Simulation summary

La3Pd2Cu (P4/mmm) by r2SCAN → energy above hull 72 meV/atom, cohesive energy 4.53 eV/atom, states at Fermi level 0.73 per eV per atom, unenhanced Sommerfeld coefficient 10.26 mJ/(mol K²), density 7.81 g/cm³
amorphous hafnium yttrium oxide (Y/(Hf+Y) = 0.3) by r2SCAN+rVV10 (remark: a learned potential made the glass) → vibrational entropy at 300 K 2.50 k_B per atom, zero-point energy 64.9 meV/atom
Rb₁₀Au₄S (R3̄m, rhombohedral) by r2SCAN → energy above hull 47 meV/atom, cohesive energy 1.99 eV/atom, states at Fermi level 0.59 per eV per atom, unenhanced Sommerfeld coefficient 20.7 mJ/(mol K²), density 4.05 g/cm³, formation energy with spin-orbit coupling -0.353 eV/atom
BaMgIn (C2/m, monoclinic) by r2SCAN → energy above hull 43 meV/atom, cohesive energy 2.45 eV/atom, states at Fermi level 0.81 per eV per atom, unenhanced Sommerfeld coefficient 5.70 mJ/(mol K²), density 4.52 g/cm³
VTc2Ge (Fm-3m) by r2SCAN+rVV10, harmonic, at constant volume → harmonic heat capacity at 298 K by r2SCAN 92.0 J/(mol K)
C₇H₆N₄Zn (C2/c, monoclinic) by r2SCAN+rVV10 → isochoric heat capacity (50 K) 34 J/(mol K), isochoric heat capacity (100 K) 72 J/(mol K), isochoric heat capacity (200 K) 122 J/(mol K), isochoric heat capacity (298 K) 171 J/(mol K), isochoric heat capacity (600 K) 286 J/(mol K), isochoric heat capacity (1000 K) 358 J/(mol K)
Sr₃Fe₂O₅Br₂ (I4/mmm, tetragonal) by r2SCAN+U+rVV10 → vibrational entropy (50 K) 31 J/(mol K), vibrational entropy (100 K) 104 J/(mol K), vibrational entropy (200 K) 234 J/(mol K), vibrational entropy (298 K) 330 J/(mol K), vibrational entropy (600 K) 522 J/(mol K), vibrational entropy (1000 K) 671 J/(mol K)
CaSnF₆ (R3̄, rhombohedral) by r2SCAN → vibrational entropy (50 K) 27.2 J/(mol K), vibrational entropy (100 K) 73.6 J/(mol K), vibrational entropy (200 K) 156.0 J/(mol K), vibrational entropy (298 K) 218.4 J/(mol K), vibrational entropy (600 K) 344.8 J/(mol K), vibrational entropy (1000 K) 443.2 J/(mol K)
CoPd2Al3 (P-3m1) by PET-OMAD-S (machine-learned potential) → mean linear thermal expansion coefficient at 300 K 13.04 10⁻⁶/K, mean Grüneisen parameter at 300 K 2.234, heat capacity at constant pressure at 300 K 140.10 J/(mol K), entropy at 298.15 K 178.62 J/(mol K)
PtCo₂Al (I4̄m2, tetragonal) by PBEsol+DMFT → electronic heat capacity coefficient γ 40.36 mJ/(mol K²)
DySBr (Pmmn, orthorhombic) by r2SCAN+rVV10 → isochoric heat capacity (50 K) 28.5 J/(mol K), isochoric heat capacity (100 K) 50.7 J/(mol K), isochoric heat capacity (200 K) 66.3 J/(mol K), isochoric heat capacity (298 K) 70.8 J/(mol K), isochoric heat capacity (600 K) 73.8 J/(mol K), isochoric heat capacity (1000 K) 74.4 J/(mol K)
Gd₄IrIn (F4̄3m, cubic) by r2SCAN → energy above hull 0.0 meV/atom, cohesive energy 4.87 eV/atom, states at Fermi level 0.72 per eV per atom, unenhanced Sommerfeld coefficient 10.20 mJ/(mol K²), density 9.52 g/cm³, formation energy with spin-orbit coupling -0.594 eV/atom
Ca₃InP₃ (Pnma, orthorhombic) by r2SCAN → vibrational entropy (50 K) 17.5 J/(mol K), vibrational entropy (100 K) 65.1 J/(mol K), vibrational entropy (200 K) 152.6 J/(mol K), vibrational entropy (298 K) 214.9 J/(mol K), vibrational entropy (600 K) 331.8 J/(mol K), vibrational entropy (1000 K) 420.0 J/(mol K)
Y₄Mn₇Ge₆ (Im3̄m, cubic) by r2SCAN → energy above hull 118 meV/atom, cohesive energy 4.15 eV/atom, states at Fermi level 0.52 per eV per atom, unenhanced Sommerfeld coefficient 20.9 mJ/(mol K²), density 6.29 g/cm³
HfCuZn₂ (Cmcm, orthorhombic) by r2SCAN → energy above hull 51 meV/atom, cohesive energy 3.50 eV/atom, states at Fermi level 0.56 per eV per atom, unenhanced Sommerfeld coefficient 5.24 mJ/(mol K²), density 10.11 g/cm³, formation energy with spin-orbit coupling -0.195 eV/atom
Ta₃W₄ (I4/mmm, tetragonal) by r2SCAN → energy above hull 17 meV/atom, cohesive energy 8.06 eV/atom, states at Fermi level 0.51 per eV per atom, unenhanced Sommerfeld coefficient 8.40 mJ/(mol K²), density 18.19 g/cm³, formation energy with spin-orbit coupling -0.094 eV/atom
La₂Rh₂Au (P2/m, monoclinic) by PBEsol+DMFT → electronic heat capacity coefficient γ 7.650 mJ/(mol K²)
amorphous silicon magnesium oxide (Si₀.₈₉Mg₀.₁₁O₁.₈₉) by r2SCAN+rVV10 (remark: a learned potential made the glass) → vibrational entropy at 300 K 1.72 k_B per atom, zero-point energy 102 meV/atom
Fr₃Am₂Cl₈ (P1̄, triclinic) by r2SCAN+rVV10 → energy above hull 35 meV/atom, states at Fermi level 0.57 per eV per atom, unenhanced Sommerfeld coefficient 17.6 mJ/(mol K²), density 5.09 g/cm³, formation energy with spin-orbit coupling -2.390 eV/atom
VGeAs (P4/nmm) by r2SCAN → energy above hull 164 meV/atom, cohesive energy 4.08 eV/atom, states at Fermi level 0.27 per eV per atom, unenhanced Sommerfeld coefficient 1.92 mJ/(mol K²), density 7.23 g/cm³
C54 TiSi₂, uniaxial [100] strain of -1.2% by PBEsol+DMFT → electronic heat capacity coefficient γ 2.919 mJ/(mol K²); vs experiment: unstrained TiSi2 (face-centred orthorhombic, Fddd): Sommerfeld coefficient = 3.36 mJ/(mol K²) (single crystal, low-temperature heat capacity)
Co₃SiGe₂ (P3̄m1, trigonal) by PBEsol+DMFT → electronic heat capacity coefficient γ 25.038 mJ/(mol K²)
Pt by r2SCAN → energy above hull 0.0 meV/atom, cohesive energy 5.68 eV/atom, unenhanced Sommerfeld coefficient 4.52 mJ/(mol K²), density 21.18 g/cm³, states at Fermi level with spin-orbit coupling 1.69 per eV per atom; vs experiment: cohesive energy = 566 kJ/mol, or 5.87 eV per atom (atomisation enthalpy at 298 K), Sommerfeld coefficient = 6.8 mJ/(mol K²) (low-temperature calorimetry), density = 21450 kg/m³ (cubic, 293 K)
Ca₃Ag₇Zn₄ (C2/m, monoclinic) by r2SCAN → energy above hull 16 meV/atom, cohesive energy 2.53 eV/atom, states at Fermi level 0.40 per eV per atom, unenhanced Sommerfeld coefficient 13.0 mJ/(mol K²), density 6.74 g/cm³